gamma-nickel
functional: SCAN
volume of the conventional unit cell: 41.34 Å³
number of atoms in the cell: 4

ScTe (P63/mmc)
functional: optB86b-vdW
volume of the unit cell (Z = 4): 199.8 Å³

Pb3HgS4 (P-43m)
functional: r²SCAN-L
volume of the unit cell: 267.5 Å³
number of atoms in the cell: 8

orthorhombic NaBa<sub>2</sub>La<sub>5</sub>Zn<sub>16</sub>Al<sub>8</sub> (#47)
functional: r²SCAN+rVV10
unit cell volume: 689.9 Å³
number of formula units Z: 1

rhombohedral YBe<sub>3</sub>As<sub>3</sub> (#148)
functional: r²SCAN
unit-cell volume (hexagonal axes): 752.6 Å³
number of formula units Z: 6
volume per atom: 17.92 Å³

monoclinic PdSeS (#4)
functional: r²SCAN+rVV10
volume of the unit cell: 123.5 Å³
number of formula units Z: 2
volume per atom: 20.59 Å³

orthorhombic Ag<sub>2</sub>HgSiSe<sub>4</sub> (#31)
functional: MACE-MPA-0 (machine-learned potential)
unit cell volume: 430.0 Å³
number of formula units Z: 2

tetragonal Sc<sub>3</sub>NiAu<sub>2</sub> (#123)
functional: r²SCAN
volume of the conventional unit cell: 108.7 Å³
number of formula units Z: 1

IrCu (P63/mmc)
functional: r²SCAN
volume of the unit cell (Z = 8): 209.8 Å³

tetragonal ZrOTe (#129)
functional: r²SCAN
conventional cell volume: 124.3 Å³
number of atoms in the cell: 6
volume per atom: 20.71 Å³

YAg2ScF12 (P-1)
functional: r²SCAN
unit-cell volume: 228.5 Å³
number of atoms in the cell: 16

Ca2MgTe3 (P-3m1)
functional: r²SCAN+rVV10
volume of the unit cell: 179.5 Å³
number of formula units Z: 1
volume per atom: 29.92 Å³

monoclinic BaRuN<sub>3</sub> (#12)
functional: r²SCAN
cell volume V (Z = 4): 396.3 Å³

Cu2S (Fm-3m)
functional: PBE+D4
unit-cell volume (12 atoms): 166.6 Å³
volume per atom: 13.88 Å³

orthorhombic samarium scandium oxide (SmScO<sub>3</sub>) (#62)
functional: r²SCAN
unit-cell volume: 253.6 Å³
number of atoms in the cell: 20
volume per atom: 12.68 Å³

tetragonal sodium bismuth disulfide (NaBiS<sub>2</sub>) (#141)
functional: GGA-PBEsol
cell volume V (Z = 4): 366.9 Å³

hexagonal CsSc<sub>6</sub>Mg<sub>6</sub>B<sub>18</sub> (#189)
functional: r²SCAN+rVV10
unit cell volume (Z = 1): 455.1 Å³
volume per atom: 14.68 Å³

TmAu2 (I4/mmm)
functional: optB86b-vdW
cell volume V: 119.7 Å³
number of formula units Z: 2
volume per atom: 19.95 Å³

cubic BaTiO3 (Pm-3m)
functional: GGA-PBEsol
volume of the unit cell: 62.96 Å³
number of atoms in the cell: 5

Cs2KAlAs2 (Ibam)
functional: r²SCAN+rVV10
volume of the conventional unit cell: 806.6 Å³
number of formula units Z: 4
volume per atom: 33.61 Å³

rhombohedral Cs<sub>2</sub>CdS<sub>2</sub>O<sub>6</sub> (#166)
functional: BLYP
cell volume (hexagonal axes, 33 atoms): 621.4 Å³
volume per atom: 18.83 Å³

bixbyite-type thulium sesquisulfide
functional: LAK
unit cell volume: 1998 Å³
number of formula units Z: 16

monoclinic Ba<sub>2</sub>CaLaTe<sub>4</sub> (#10)
functional: GGA-PBEsol
volume of the conventional unit cell: 289.9 Å³
number of formula units Z: 1

monoclinic Sb<sub>3</sub>GaSe<sub>3</sub>STe<sub>2</sub> (#8)
functional: vdW-DF-C09
conventional cell volume (20 atoms): 536.5 Å³
volume per atom: 26.82 Å³